Computed values

compound  space group  system  theory  remark  result
LaAu3Sc4O12  Im-3  -  HSE06 hybrid DFT  -  high-frequency dielectric constant 5.15; refractive index 2.27; birefringence 0.000; sub-bandgap reflectance 0.151; electronic polarisability 33.5 Å³ per formula unit
MgSc₂GeO₆  P-3m1, No. 164  -  SevenNet-l3i5 (machine-learned potential)  -  volume per atom 13 Å³ per atom
USb2  P4/nmm  -  r2SCAN+rVV10  -  U-6d N(E_F) per eV per U atom 0.14; U-5f N(E_F) per eV per U atom 1.05; Sb-5s N(E_F) per eV per Sb atom 0.026; Sb-5p N(E_F) per eV per Sb atom 0.22
Sr₂Pt₃AgIn₄  P-4m2, No. 115  -  r2SCAN meta-GGA  -  per-atom electron population of the occupied In(5p) states 2.3; centroid of the occupied In 5p PDOS (E_F = 0) -2.85 eV
Na₂ZnGe₂Se₆  I4/mcm, No. 140  -  r2SCAN+rVV10  -  per-atom electron population of the occupied Zn(3d) states 10; normalized first moment of the occupied Zn 3d projected density of states about the VBM -6.08 eV; per-atom electron population of the occupied Ge(4s) states 1.3; normalized first moment of the occupied Ge 4s projected density of states about the VBM -9.22 eV; per-atom electron population of the occupied Ge(4p) states 2.3; per-atom electron population of the occupied Se(4p) states 4.7
CaDy₂Ta₂WN₆  C222₁, No. 20  (010) slab  r2SCAN meta-GGA  -  workfunction 3.0 eV
Na₇U₅Si₄O₂₄  P-1, No. 2  -  r2SCAN+U  -  per-atom electron population of the occupied U(6d) states 1.6; normalized first moment of the occupied U 6d projected density of states about the VBM -4.98 eV; per-atom electron population of the occupied U(5f) states 2.6; normalized first moment of the occupied U 5f projected density of states about the VBM -2.35 eV; per-atom electron population of the occupied Si(3p) states 0.9; normalized first moment of the occupied Si 3p projected density of states about the VBM -5.90 eV
P63mc MoN(11-20) on P-3m1 CaMg2As2(0001)  -  -  r2SCAN+rVV10  -  shortest interatomic distance across the interface 2.02 Å; interface dipole barrier 1.20 eV
MgRuB₂  Pnma, No. 62  -  r2SCAN meta-GGA  -  ρλ along the worst axis 58.2 ×10⁻¹⁶ Ω m²
TlHfS2Cl  P21/m  -  PET-OMAD-S (machine-learned potential)  -  lowest Γ-point phonon frequency excluding acoustic modes (imaginary reported as negative) 28.37 1/cm
PdPt₂Ga₆  P-3m1, No. 164  -  r2SCAN meta-GGA  -  interband imaginary permittivity ε″ at 3 eV 8.3; interband imaginary permittivity ε″ at 5 eV 3.9
ScAm₂TaO₇  Imma, No. 74  -  r2SCAN meta-GGA  -  electric field gradient V_zz at Sc 4.82 ×10²¹ V/m²; EFG asymmetry parameter η at the Sc site 0.37; absolute value of the nuclear quadrupole coupling constant of scandium 25.7 MHz; position of the highest-frequency peak in the scandium NQR spectrum 5.42 MHz; electric field gradient V_zz at Ta 28.7 ×10²¹ V/m²; EFG asymmetry parameter η at the Ta site 0.36
Sr₄GeN₄  C2/c, No. 15  -  HSE06 hybrid DFT  -  high-frequency dielectric constant 5.31; refractive index 2.30; birefringence 0.060; sub-bandgap reflectance 0.156; electronic polarisability 23.0 Å³ per formula unit
barium tetragermanate (BaGe₄O₉)  P321, No. 150  -  r2SCAN meta-GGA  signs depend on the cell's orientation  ionic Pockels coefficient r11 0.30 pm/V; ionic Pockels coefficient r41 0.29 pm/V
Mg2Al2Se5  P-3m1  electrons  r2SCAN + spin-orbit coupling  -  highest power factor normalised by the relaxation time at room temperature with a Seebeck coefficient of magnitude no less than 100 microvolts per K 17 ×10¹⁰ W/(m K² s)
Zn6VO4(PO4)3  P1  -  r2SCAN shifted to the HSE06 gap  -  direct absorption onset at α = 1 μm⁻¹ 5.22 eV; theoretical energy difference ΔE (absorption onset minus band gap) 0.03 eV; direct absorption onset at α = 10 μm⁻¹ 5.44 eV; coefficient of direct absorption for 589 nm light 0.00 per μm; limiting efficiency of a 0.5-micrometre-thick solar cell based on the direct absorption spectrum 0.0 %
ordered ZnIn₀.₅Ga₁.₅  C2/m, No. 12  -  r2SCAN meta-GGA  -  ρλ along the worst axis 19.2 ×10⁻¹⁶ Ω m²
Ru₄Al₃B₂  P4/mmm, No. 123  neutral Al vacancy (V_Al) (next to 8 Ru), 36 atoms per supercell  r2SCAN+D3(BJ)-ATM  -  N(E) within ~0.4 eV of E_F 0.395 states/eV per atom
Sr3SSe2  Immm  -  DFT (PBEsol)  -  lowest Γ-point phonon frequency excluding acoustic modes (imaginary reported as negative) 90.42 1/cm; average high-frequency dielectric constant 5.218; isotropic average of the lattice thermal conductivity tensor at room temperature 7.644 W/m-K; mean phonon thermal conductivity κ_ph at room temperature, excluding phonon-isotope scattering 7.820 W/m-K; directionally averaged long-wavelength refractive index 2.284
P-4m2 AlInAs2(001) [zincblende (100)] on F-43m GaAs(100), fit 2  -  -  r2SCAN+rVV10  -  shortest interatomic distance across the interface 2.45 Å; interface dipole potential step 0.07 eV
InSnF₅  Immm, No. 71  biaxially strained by -0.75% in the (001) plane  DFT (PBEsol)  without LO-TO splitting  ω_max(Γ) 557 1/cm
Sc₂Ni₃Ge₅  Cmc2₁, No. 36  (132) slab, spin polarisation off  r2SCAN meta-GGA  -  specific surface energy 1.1 J/m2
crystalline CdNb on amorphous ZrO2 with 2 O/nm² between them  -  -  r2SCAN with HSE06 band edges  a learned potential made the glass; doubtful  E_F − E_v at the interface 3.949 eV
CuZr₅S₁₀  P1, No. 1  -  r2SCAN meta-GGA  -  shortest Cu–S distance 2.28 Å; shortest Zr–S distance 2.53 Å